Q: What does r²SCAN, with independent particles give for beta-PbO (Pbcm) (gap: own, wavelength: 248, period: 100, width: 30, height: 150)?
A: The refractive index n of the film at 248 nm is 2.35 and the film extinction coefficient at 248 nm is 1.54.